Simulation summary

[r²SCAN] ThCr2Si2-type Co2LaSi2 [I4/mmm, No. 139]: energy released on reaction with solid Cu = 0.00 eV per Cu atom, first-stage gravimetric Cu uptake capacity = 0.0 %